Computed values

Calculations on InTaO4 in P21/c with DFT-r2SCAN yield a heat of formation of -2.60 eV per atom.